First-principles data

Calculations on orthorhombic TaTi2Si6 [C222] with GGA-PBEsol yield a cell volume V of 251.5 Å³ and a number of formula units Z of 2.